Simulation summary

crystal; space group; method; result
rhombohedral HfTi4Se8; R-3m, #166; r²SCAN with spin–orbit coupling; "orbital contribution to the Hf magnetic moment with spins oriented along the c axis -0.007 μ_B; Hf orbital moment for magnetization along the a axis 0.000 μ_B"
orthorhombic CrCoB; Fmmm, #69; r²SCAN with spin–orbit coupling; "Co orbital moment for magnetization along the b axis 0.045 μ_B; Co orbital moment for magnetization along the a axis 0.033 μ_B"
Ti2VAl3; Cmmm; r²SCAN with spin–orbit coupling; "orbital contribution to the V magnetic moment with spins oriented along the c axis -0.018 μ_B; Ti orbital moment for magnetization along the a axis -0.009 μ_B; V orbital moment for magnetization along the a axis -0.019 μ_B"
hexagonal CrIr3; P63/mmc, #194; r²SCAN with spin–orbit coupling; "orbital contribution to the Cr magnetic moment with spins oriented along the c axis 0.072 μ_B; Cr orbital moment for magnetization along the a axis 0.092 μ_B"
tetragonal VFeRh2; P4/mmm, #123; r²SCAN with spin–orbit coupling; "orbital contribution to the V magnetic moment with spins oriented along the c axis -0.009 μ_B; V orbital moment for magnetization along the a axis -0.018 μ_B"
tetragonal CoNi3; I4/mmm, #139; r²SCAN with spin–orbit coupling; "orbital contribution to the Co magnetic moment with spins oriented along the c axis 0.082 μ_B; Co orbital moment for magnetization along the a axis 0.071 μ_B"
orthorhombic Co2Ir3Pt2; Cmmm, #65; r²SCAN with spin–orbit coupling; Pt orbital moment for magnetization along the a axis 0.063 μ_B
rhombohedral MnFe6Co; R-3m, #166; r²SCAN with spin–orbit coupling; "orbital contribution to the Co magnetic moment with spins oriented along the c axis 0.065 μ_B; Co orbital moment for magnetization along the a axis 0.063 μ_B"